Within r2SCAN+rVV10, CdP2 (011) [Pna21] (remark: may be polar) is found to have a surface formation energy of 0.80 J m⁻².

chalcopyrite CuGaSe2 (102) [I-42d] was studied in r2SCAN+rVV10, where its surface formation energy equals 0.62 J m⁻².

Within r2SCAN meta-GGA, the (010) surface of orthorhombic OsB2 [Pmmn] (ending in half a plane of Os over B) is found to have a surface formation energy of 3.77 J m⁻².

YPt2B (10-11) [P6222] (a half-occupied layer of Y termination above YPt) was studied in r2SCAN meta-GGA, where its surface formation energy equals 1.84 J m⁻².